First-principles data

[r2SCAN+rVV10] Ge8Sb27Se57Te8 glass (remark: a learned potential made the glass): S_vib at T = 300 K = 5.33 k_B per atom, ZPE = 23.1 meV atom⁻¹
[r²SCAN] ScNi6Cu6 (Immm): ΔE_hull = 63 meV atom⁻¹, atomisation energy per atom = 4.32 eV/atom, Fermi-level density of states = 0.60 per eV per atom, bare linear specific-heat coefficient γb = 18.3 mJ/(mol K²), calculated density = 8.37 g/cm³
[r²SCAN] In3IrLa8 (No. 186): ΔE_hull = 0.0 meV atom⁻¹, atomisation energy per atom = 4.39 eV/atom, Fermi-level density of states = 0.38 per eV per atom, bare linear specific-heat coefficient γb = 10.7 mJ/(mol K²), calculated density = 7.11 g/cm³, E_form (SOC) = -0.574 eV/atom
[r2SCAN+rVV10] ordered La3GeSe1.5S0.5 (No. 12): ΔE_hull = 18 meV atom⁻¹, atomisation energy per atom = 5.66 eV/atom, Fermi-level density of states = 0.32 per eV per atom, bare linear specific-heat coefficient γb = 4.56 mJ/(mol K²), calculated density = 6.02 g/cm³
[PBEsol+DMFT] WNbS2Te2 (No. 156): Sommerfeld coefficient = 13.584 mJ/(mol K²)
[r²SCAN] Ca5SrS6 (No. 12): CV at 50 K = 53 J/(mol K), CV at 100 K = 166 J/(mol K), CV at 200 K = 253 J/(mol K), CV at 298 K = 277 J/(mol K), CV at 600 K = 294 J/(mol K), CV at 1000 K = 298 J/(mol K)
[r²SCAN] PdNi14Fe (No. 38): ΔE_hull = 51 meV atom⁻¹, atomisation energy per atom = 4.61 eV/atom, Fermi-level density of states = 1.06 per eV per atom, bare linear specific-heat coefficient γb = 39.8 mJ/(mol K²), calculated density = 9.31 g/cm³
[r²SCAN] Fe2Y2Si2C (No. 12): CV at 50 K = 22.4 J/(mol K), CV at 100 K = 72.1 J/(mol K), CV at 200 K = 126.0 J/(mol K), CV at 298 K = 147.7 J/(mol K), CV at 600 K = 166.6 J/(mol K), CV at 1000 K = 171.5 J/(mol K)
[r²SCAN] RhIn2S4 (No. 74): ΔE_hull = 45 meV atom⁻¹, atomisation energy per atom = 3.82 eV/atom, Fermi-level density of states = 0.29 per eV per atom, bare linear specific-heat coefficient γb = 4.83 mJ/(mol K²), calculated density = 5.13 g/cm³
[r2SCAN+rVV10] Te0.5Ge0.25Si0.25 glass (remark: a learned potential made the glass): S_vib at T = 300 K = 4.79 k_B per atom, ZPE = 30.2 meV atom⁻¹
[PBEsol+DMFT] Cu3Ni(11-20) slab (No. 187), 3.7 Å film: Sommerfeld coefficient = 35.784 mJ/(mol K²)
[r2SCAN+rVV10] Cr5CsTe8 (No. 12): ΔE_hull = 0.0 meV atom⁻¹, atomisation energy per atom = 3.42 eV/atom, Fermi-level density of states = 0.21 per eV per atom, bare linear specific-heat coefficient γb = 7.0 mJ/(mol K²), calculated density = 6.10 g/cm³, E_form (SOC) = -0.586 eV/atom